Crystal, Symmetry, Functional, Softest optical mode frequency at q = 0 (negative if unstable) [cm^-1]
ScGaN2, Pmmn, DFT (PBEsol), 55.46